Simulation summary

Within GLLB-SC, scheelite-type thallium perrhenate is found to have a theoretical excess of the least direct gap over the band gap in GLLB-SC of 0.06 eV.

Within GLLB-SC, Pt2CsS3 (No. 166) is found to have a theoretical excess of the least direct gap over the band gap in GLLB-SC of 0.03 eV.